Calculated properties

[PET-MAD-S 1.6 (machine-learned potential)] CdZnS2 [P3m1]: volume of the conventional unit cell = 178.9 Å³, number of formula units Z = 2, volume per atom = 22.37 Å³
[r2SCAN+D4] MgTe2O5 [Pbcn]: volume of the conventional unit cell = 460.2 Å³, number of formula units Z = 4
[MS-PBEl] CsCl-type LaSb: volume of the conventional unit cell = 61.52 Å³, number of atoms in the cell = 2
[rev-vdW-DF2] 3R-TaSe2 [R3m]: volume of the conventional unit cell (hexagonal axes) = 198.0 Å³, number of atoms in the cell = 9, volume per atom = 22.00 Å³
[r2SCAN] Ba3VO5 [I4/mcm]: volume of the conventional unit cell = 627.8 Å³, number of formula units Z = 4, volume per atom = 17.44 Å³
[r2SCAN+rVV10] La2SiN2S2 [P2_1]: volume of the conventional unit cell = 271.2 Å³, number of atoms in the cell = 14
[r2SCAN] CoNi7Si8 [Pm]: volume of the conventional unit cell (16 atoms) = 189.3 Å³, volume per atom = 11.83 Å³
[M06-SX] ordered Mg0.25Zn0.75Se0.25Te0.75 [P3m1]: volume of the conventional unit cell (8 atoms) = 224.4 Å³, volume per atom = 28.05 Å³
[r2SCAN] TaV2CrN4 [R3m]: volume of the conventional unit cell (hexagonal axes) = 228.7 Å³, number of formula units Z = 3
[LDA] ScPd2Au [P4/mmm]: volume of the conventional unit cell = 61.56 Å³, number of formula units Z = 1
[HSE06] TaPt [Pmma]: volume of the conventional unit cell (4 atoms) = 64.37 Å³
[RPBE] double perovskite Cs2TlAgBr6: volume of the conventional unit cell = 1571 Å³, number of formula units Z = 4, volume per atom = 39.28 Å³